With DFT-r2SCAN, we obtain for FeCo3Al2 (P4/mmm) a ρ of 6.95 g cm⁻³, a decomposition energy ΔE_d (compound minus competing phases) of 22 meV atom⁻¹, an E_coh per atom of 4.76 eV atom⁻¹ and a total density of states (TDOS) at E_F of 0.22 per eV per atom.
Calculations on C12H12CuN2O6S (C2/c) with r2SCAN+rVV10 yield a mean net atomic charge of N from Bader analysis of -1.32 e, a mean net atomic charge of H from Bader analysis of 0.29 e, a mean net atomic charge of Cu from Bader analysis of 1.24 e, a mean net atomic charge of C from Bader analysis of 0.17 e, a mean net atomic charge of O from Bader analysis of -1.36 e and a mean net atomic charge of S from Bader analysis of 4.04 e.
Calculations on BaCa2MgPt (P4/mmm) with DFT-r2SCAN yield a calculated band-gap energy of 0.00 eV.
Calculations on C10H9N3OS (P-1) with r2SCAN+rVV10 yield a N 2p electron count per atom (filled states) of 3.6, a nitrogen 2p band centre (filled states only, valence band top at zero) of -6.20 eV, a S 3p electron count per atom (filled states) of 4.4 and a sulfur 3p band centre (filled states only, valence band top at zero) of -1.18 eV.
With AM05, we obtain for ordered Hf0.25Ti0.75TaGe (I4mm) a density of states within about 0.4 eV of the Fermi energy of 0.568 states/eV per atom.
Calculations on holes in the valence band of LuHCl (R-3m) with HSE06 + spin-orbit coupling yield a Seebeck coefficient S at T = 300 K and doping concentration 1e+18 cm⁻³ of -21 μV K⁻¹, a Seebeck coefficient S at T = 300 K and doping concentration 1e+19 cm⁻³ of -21 μV K⁻¹, a Seebeck coefficient S at T = 300 K and doping concentration 1e+20 cm⁻³ of -19 μV K⁻¹ and a Seebeck coefficient S at T = 300 K and doping concentration 1e+21 cm⁻³ of 6 μV K⁻¹.
With r2SCAN+rVV10, we obtain for Li(110) on Hf-ended SrHfO3(101) (orthorhombic perovskite structure) (remark: this method failed a lab check: a work of adhesion's change between two substrates) a reversible work per unit area to separate the interface into two free surfaces of 1.19 J/m², an adhesion work (no more than twice the surface energy of the metal) of 1.10 J/m² and a Young's contact angle of 0 degrees.
With DFT-HSE06, we obtain for Ca2La8Cr5Ti5O30 (P-1) a highest Cr on-site moment magnitude within atom-centered spheres of 2.41 μB and a highest Ti on-site moment magnitude within atom-centered spheres of 0.63 μB.
With r2SCAN + spin-orbit coupling, we obtain for holes in HgZnSe2 (P-4m2) (remark: The undoped crystal's own electrons and holes change the coefficient by 10 μV/K or more up to 10¹⁸ per cm³ at 600 K and up to 10¹⁹ at 900 K, and the second set's often at heavier doping and lower temperature too. Those values, of which some even have their sign reversed, hang on the gap, and on giving electrons and holes the same relaxation time. r2SCAN usually makes a gap too narrow. HSE06 gives these bands a gap of 0.79 eV) a Seebeck coefficient S at T = 600 K and doping concentration 1e+18 cm⁻³ of 129 μV K⁻¹, a Seebeck coefficient S at T = 600 K and doping concentration 1e+19 cm⁻³ of 375 μV K⁻¹, a Seebeck coefficient S at T = 600 K and doping concentration 1e+20 cm⁻³ of 210 μV K⁻¹ and a Seebeck coefficient S at T = 600 K and doping concentration 1e+21 cm⁻³ of 85 μV K⁻¹.
Calculations on Na3AuTe2Br12 (P-1) with DFT-HSE06 yield a calculated band-gap energy of 2.66 eV.
With r2SCAN with HSE06 band edges, we obtain for Ti vacancy in Ca4TiN4 (P-1) (in the growth that favours it most) a formation energy E_f of the defect with charge -3 for a Fermi level at the top of the valence band of 10.84 eV and a formation energy E_f of the defect with charge -4 for a Fermi level at the top of the valence band of 13.01 eV.
With r2SCAN+U, we obtain for CaLa2VO6 (P21/c) a phonon free energy at 50 K of 57 meV atom⁻¹, a phonon free energy at 100 K of 55 meV atom⁻¹, a phonon free energy at 200 K of 44 meV atom⁻¹, a phonon free energy at 298 K of 26 meV atom⁻¹, a phonon free energy at 600 K of -70 meV atom⁻¹ and a phonon free energy at 1000 K of -253 meV atom⁻¹.